Computed values

compound	symmetry	method	result
B2 AuMg	-	PET-OMat-S (machine-learned potential)	cell volume 36.09 Å³; number of formula units Z 1; volume per atom 18.04 Å³
NSO3F3	P1	r2SCAN+D3	cell volume 104.7 Å³; number of atoms in the cell 8
CaF₂OPt	Pmm2, orthorhombic	r2SCAN	cell volume (Z = 16) 1069 Å³
CdCu₂O₃	P3m1, trigonal	PBE	cell volume (Z = 1) 79.70 Å³